First-principles data

* a-Nd0.7Ta0.3O1.8 on a gallium nitride substrate: r2SCAN with hybrid band edges (remark: a learned potential made the glass; this method failed a lab check: barrier for electrons; 4f levels left out) conduction band discontinuity (Nd0.7Ta0.3O1.8 relative to GaN) 1.706 eV
* stannite Cu2CdGeSe4, Ge on the Cu site (Ge_Cu), in the growth environment that most promotes this defect: r2SCAN with HSE06 band edges (remark: further charges may be stable) defect formation energy ΔH_D,q (q = +3, E_F = E_V) 0.64 eV, defect formation energy ΔH_D,q (q = +2, E_F = E_V) 0.66 eV, defect formation energy ΔH_D,q (q = +1, E_F = E_V) 0.87 eV, defect formation energy ΔH_D,q (q = 0, E_F = E_V) 1.71 eV
* SnHPO3 [Cc]: r2SCAN with spin–orbit coupling valence-band spin splitting 0.00 meV, valence-band spin-splitting coefficient α 0.06 eV Å, CB spin splitting 66 meV
* ZrV2O7 [Pa-3]: r2SCAN magnetic moment per atom 0.00 μB/atom
* Ca6CoPd8Si3 [C2/m], double counting: fixed, bands: pbesol, kelvin: 600: PBEsol+DMFT at 600 K with a fixed double counting minimum of the magnetic-ion character at the VBM and at the CBM (DMFT, 0 if gapless or if the gap is set by a wide band) 0.00 %
* Si(001)/TiSi(111) heterointerface with B atoms occupying Si sites, 1.12·10¹⁴ at./cm²: r2SCAN (remark: the reference site may not be converged; an idealized interface; this method failed its lab check) E_seg (from bulk Si) -1.06 eV, segregation energy from bulk TiSi -0.63 eV, partitioning energy (bulk TiSi minus bulk Si) -0.43 eV
* Pb2YSbO6 [Fm-3m]: G0W0+BSE median of the optical transition energies 4.951 eV
* LaNi6Si4 [P-6m2]: r2SCAN volume per atom 13.0 Å^3/atom
* FeNi3Pt4 [I4/mmm]: r2SCAN with spin–orbit coupling spin-only magnetisation 0.84 T
* Zr6C2N [P-31m]: r2SCAN reflectivity for light of wavelength 450 nm 37 %, reflectivity for light of wavelength 550 nm 39 %, reflectivity for light of wavelength 633 nm 46 %, reflectivity for light of wavelength 650 nm 47 %
* Al4NP2As [Pm]: MACE-MPA-0 (machine-learned potential) formation energy per atom -0.63 eV/atom
* Mg8Rh2Cu [C2/m]: r2SCAN elastic constant C11 102 GPa, elastic constant C12 41.6 GPa, elastic constant C13 36.9 GPa, elastic constant C22 108 GPa, elastic constant C23 48.5 GPa, elastic constant C33 113 GPa
* C6H7N3OS [P21/c], at 4 GPa: r2SCAN+D3(BJ)-ATM calculated band gap 2.26 eV
* BaRh2 [P6_3/mmc]: r2SCAN formation energy per atom -0.13 eV/atom
* Ni2Al [Cmc21], at 10 GPa: LDA calculated band gap 0.00 eV
* SnPbGeCSi8 [P1]: AM05 (remark: doubtful: it includes the strain energy of another functional's geometry) E_mix (ref. SnPbGe2Si8 and SnPbC2Si8, both P1) 28.57 meV atom⁻¹
* IrAsTe [Pca2_1], under uniaxial strain of -0.75% in the [010] direction: HSE06 calculated direct gap E_g,dir 1.915 eV, median of the optical transition energies 4.628 eV, strain energy 1.107 meV atom⁻¹, uniaxial tensile stress (negative in compression) -2.378 GPa
* LaCuTe2 [Pnma]: HSE06 calculated min. direct gap 1.46 eV, calculated band gap with SOC 1.22 eV
* Fm-3m Pt(111) on Fddd TiGe2(001), fit 3: r2SCAN+rVV10 work of separation per unit area 4.78 J/m^2, shortest nearest-neighbour distance across the interface 2.51 Å, contact potential difference V_CPD 1.84 eV
* Ba8Y4CuMo3O24 [I4/mmm]: r2SCAN+U+rVV10 calculated band gap 0.62 eV
* ScNi2Ga2 [I4/mmm]: r2SCAN reflectivity for light of wavelength 450 nm 44 %, reflectivity for light of wavelength 550 nm 45 %, reflectivity for light of wavelength 633 nm 55 %, reflectivity for light of wavelength 650 nm 56 %
* MgLa2FeO6 [C2/m]: r2SCAN maximum local spin moment 1.774 μ_B
* Rb4KZn3F12 [Im-3m]: HSE06 magnitude of the largest Zn magnetic moment within atomic spheres 0.11 μ_B
* NaSb [P21/c]: HSE06 with spin–orbit coupling ratio of electrical conductivity to relaxation time at 600 K without doping 0.0014 ×10¹⁸ per Ω m s, ratio of electrical conductivity to relaxation time at 900 K without doping 0.043 ×10¹⁸ per Ω m s